GdAlO3(001) (Pnma)/Hf2N2S(01-11) (P-3m1) by r2SCAN+rVV10 with HSE06 band edges (remark: 4f levels left out) → valence offset (film less substrate) -3.09 eV, conduction offset (film less substrate) 2.00 eV
Au2PdMn in I-4m2 by r2SCAN with spin–orbit coupling → magnetic anisotropy constant -1.33 MJ/m³, magnetic anisotropy energy -0.53 meV per magnetic atom, spin magnetisation 0.81 T
Ru3Cr in P63/mmc, (0001) facet, 4.2 Å film by r2SCAN → surface energy 2.50 J/m²
AlAu6Ta in P4/mmm by PBEsol → formation energy -0.04 eV per atom
Bi0.5Eu0.5VO4 in I41/amd, random alloy by r2SCAN → mixing energy 0.7 meV/atom, interaction parameter 0.017 eV per shared site, net spin moment 0.50 μB/atom, density 5.79 g/cm³, volume above Vegard's law 0.0 %
AuRbS2 in P4/mbm by BEEF-vdW → formation energy -0.63 eV per atom
AlZn2CuTe4 in I-4, temperature: 300 by Boltzmann equation in r2SCAN → mean lattice thermal conductivity in r2SCAN at 300 K 11.6 W/(m K), lattice thermal conductivity in its worst direction at 300 K by the Boltzmann equation in r2SCAN 10.91 W/(m K), ratio of the best direction's lattice thermal conductivity to the worst's at 300 K by the Boltzmann equation in r2SCAN 1.09, mean width of the phonons, as a share of their frequency, at 300 K by the Boltzmann equation in r2SCAN 0.92 %, share of the lattice thermal conductivity that is tunnelling between modes at 300 K by the Boltzmann equation in r2SCAN 0.77 %
SnVTiC in P-3m1 by r2SCAN → bulk modulus 150 GPa
Mg2TeS in P3m1, F on S's site, in the growth that favours it most by r2SCAN+rVV10 with HSE06 band edges → formation energy with Fermi level in mid gap 0.82 eV
TiCu2Rb2S4 in P42/mcm, at 600 K by r2SCAN → frequency below which heat is carried (50%) 43 cm-1, frequency below which heat is carried (90%) 120 cm-1
Rb3LiHg2F9 in P-3m1 by r2SCAN → mean field temperature 301 K, Curie Weiss temperature 273 K, magnon bandwidth 1260 meV
Sb2TeSe2 in R-3m by r2SCAN+rVV10 → elastic constant (C11) 83.6 GPa, elastic constant (C12) 26.3 GPa, elastic constant (C13) 19.7 GPa, elastic constant (C33) 36.2 GPa, elastic constant (C44) 21.0 GPa, elastic constant (C14) -9.8 GPa